Compound  Space group  System  Method  Result
manganese phosphorus trisulfide (MnPS3)  C2/m  (0 1 1) facet, top layer half a layer of S, then half a layer of S, MnP, half a layer of S and 2 S  r²SCAN+rVV10  outer atoms move out from slab middle (S) -0.03 Å
Fe1 O4 Ru1  P21/c  (1 0 -1) facet, top layer 2 O, then FeRu  r2SCAN meta-GGA  outer atoms move out from slab middle (O) 0.08 Å
B1 Li1 O3 Sr1  P21/c  (1 0 -1) facet, top layer LiO, then O  r2SCAN meta-GGA  outer atoms move out from slab middle (O) -0.12 Å; outer atoms move out from slab middle (Li) -0.21 Å
monoclinic calcium gallate  -  (1 0 0) facet, top layer half a layer of Ca, then O  r2SCAN meta-GGA  outer atoms move out from slab middle (Ca) -0.55 Å
CrGeTe3  R-3  (0001) surface, ending in 3 Te over Ge  r²SCAN+rVV10  outer atoms move out from slab middle (Te) 0.02 Å
Bi2 Se1  P-3m1  (0001) facet, top layer Bi, then Bi and Se  r²SCAN+rVV10  outer atoms move out from slab middle (Bi) 0.05 Å
ScRhZn4  F-43m  (100) surface, ending in half a plane of Rh over 2 Zn  r2SCAN meta-GGA  outer atoms move out from slab middle (Rh) -0.50 Å
Co2 In1 Tb1  Pmma  (1 0 0) facet, top layer half a layer of Co, then TbCoIn  r2SCAN meta-GGA  outer atoms move out from slab middle (Co) -0.21 Å
La1 Pt2 Sn2  P21/m  (1 0 0) facet, top layer Sn, then PtSn  r2SCAN meta-GGA  outer atoms move out from slab middle (Sn) 0.22 Å
Hf1 Rh2 Y1  P4/mmm  (0 0 1) facet, top layer half a layer of Y, then Rh  r2SCAN meta-GGA  outer atoms move out from slab middle (Y) -0.34 Å
copper manganese arsenide (MnCuAs)  Pnma  (2 1 0) facet, top layer As, then Mn  r2SCAN meta-GGA  outer atoms move out from slab middle (As) 0.09 Å
Ag1 Gd1 Se2  I41md  (1 0 0) facet, top layer Ag1 Gd1 Se2, then Ag1 Gd1 Se2  r²SCAN+rVV10  outer atoms move out from slab middle (Gd) -0.09 Å
Ba3 Fe1 N3  P63/m  (10-10) facet, top layer Ba, then N  r2SCAN meta-GGA  outer atoms move out from slab middle (Ba) -0.17 Å
Ge2 Mn5  Ibam  (0 2 1) facet, top layer Mn, then Mn and MnGe2  r2SCAN meta-GGA  outer atoms move out from slab middle (Mn) -0.14 Å
Al2 O1 Zr3  P4132  (1 1 0) facet, top layer 2 Zr, then 2 Al  r2SCAN meta-GGA  outer atoms move out from slab middle (Zr) -0.12 Å
Ba1 La2 O5 Pt1  P4/mbm  (1 0 1) facet, top layer La, then 2 O  r2SCAN meta-GGA  outer atoms move out from slab middle (La) -0.18 Å